DFT results

Formula; Space group; Theory; Remark; Result; observed
RbMnOsO6; P312, no. 149; DFT-r2SCAN; -; "ΔE_hull 64 meV per atom; energy of cohesion 4.78 eV per atom; density 5.09 g/cm^3; ΔEf with SOC -1.541 eV per atom"; -
FeTaO4; Pbcn; r2SCAN+U; -; "ΔE_hull 10 meV per atom; density 7.53 g/cm^3; ΔEf with SOC -2.579 eV per atom"; -
NpIClF; R3m, no. 160; r2SCAN+rVV10; -; "ΔE_hull 0.0 meV per atom; energy of cohesion 4.87 eV per atom; density 6.53 g/cm^3; ΔEf with SOC -2.658 eV per atom"; -
RbLiInI3; P21/m; r2SCAN+rVV10; -; "ΔE_hull 50 meV per atom; energy of cohesion 2.73 eV per atom; density 3.76 g/cm^3; ΔEf with SOC -1.141 eV per atom"; -
C8H8Br2CoN2S2; C2/c, no. 15; r2SCAN+rVV10; -; "ΔE_hull 226 meV per atom; energy of cohesion 4.68 eV per atom; density 2.33 g/cm^3"; -
K2NaVCl6; Fm-3m, no. 225; r2SCAN+U+rVV10; -; "ΔE_hull 16 meV per atom; density 2.40 g/cm^3"; -
Sr2LaPaN4; P2/m, no. 10; DFT-r2SCAN; -; "ΔE_hull 23 meV per atom; energy of cohesion 5.61 eV per atom; density 7.03 g/cm^3; ΔEf with SOC -1.494 eV per atom"; -
ordered Hg0.75Cd0.25Cl2; R-3m, no. 166; r2SCAN+rVV10; -; "ΔE_hull 21 meV per atom; energy of cohesion 2.14 eV per atom; density 5.47 g/cm^3; ΔEf with SOC -0.960 eV per atom"; -
K2Li2UTe4; C2/m; r2SCAN+rVV10; -; "ΔE_hull 0.0 meV per atom; energy of cohesion 3.56 eV per atom; density 4.88 g/cm^3; ΔEf with SOC -1.215 eV per atom"; -
Ba2Cu3F12; P-1, no. 2; DFT-r2SCAN; -; "ΔE_hull 0.0 meV per atom; energy of cohesion 4.22 eV per atom; density 5.16 g/cm^3"; -
GdYO3; Pnma, no. 62; DFT-r2SCAN; -; "ΔE_hull 132 meV per atom; energy of cohesion 7.00 eV per atom; density 6.69 g/cm^3"; -
C5H5NO3S; P21/c, no. 14; r2SCAN+rVV10; -; "ΔE_hull 229 meV per atom; energy of cohesion 4.86 eV per atom; density 1.87 g/cm^3"; -
FrGdHgS3; Cmcm, no. 63; r2SCAN+rVV10; -; "ΔE_hull 0.0 meV per atom; density 6.44 g/cm^3; ΔEf with SOC -1.501 eV per atom"; -
K2CeDySe4; P2/m, no. 10; r2SCAN+rVV10; 4f levels left out; "ΔE_hull 7 meV per atom; density 4.86 g/cm^3; total magnetic moment without the Dy 4f contribution 1 μB per formula unit"; -
K2NpPuS4; P2/m; r2SCAN+rVV10; -; "ΔE_hull 0.0 meV per atom; energy of cohesion 4.81 eV per atom; density 5.31 g/cm^3; ΔEf with SOC -1.929 eV per atom"; -
LaAuO2; P63/mmc, no. 194; DFT-r2SCAN; -; "ΔE_hull 62 meV per atom; energy of cohesion 5.63 eV per atom; density 7.88 g/cm^3; ΔEf with SOC -2.362 eV per atom"; -
TlCuRhBr6; C2, no. 5; r2SCAN+rVV10; -; "ΔE_hull 66 meV per atom; energy of cohesion 2.90 eV per atom; density 5.38 g/cm^3; ΔEf with SOC -0.520 eV per atom"; -
Sr2Mn2O4Se; Pnma, no. 62; DFT-r2SCAN; -; "ΔE_hull 0.0 meV per atom; energy of cohesion 5.11 eV per atom; density 4.64 g/cm^3"; -
C9H18S2Te; P21, no. 4; r2SCAN+rVV10; -; "ΔE_hull 97 meV per atom; energy of cohesion 4.10 eV per atom; density 1.85 g/cm^3; ΔEf with SOC -0.096 eV per atom"; -
P4S3; Pnma, no. 62; r2SCAN+rVV10; -; "ΔE_hull 4 meV per atom; energy of cohesion 3.50 eV per atom; density 2.15 g/cm^3"; P4S3 (phase not stated): density = 2.03 g/cm³ (290 K, orthorhombic)
NaBeBO3; P-1, no. 2; DFT-r2SCAN; -; "ΔE_hull 31 meV per atom; energy of cohesion 5.86 eV per atom; density 2.58 g/cm^3"; -
double perovskite Eu2HoTaO6; -; DFT-r2SCAN; 4f levels left out; "ΔE_hull 0.0 meV per atom; density 8.96 g/cm^3; total magnetic moment without the Ho 4f contribution 0.00 μB per formula unit"; -
Sr6PoSe5; C2/m, no. 12; r2SCAN+rVV10; -; "ΔE_hull 23 meV per atom; energy of cohesion 4.56 eV per atom; density 4.90 g/cm^3; ΔEf with SOC -2.241 eV per atom"; -
MnSc2CrO6; P21/c, no. 14; r2SCAN+U; -; "ΔE_hull 39 meV per atom; density 4.72 g/cm^3"; -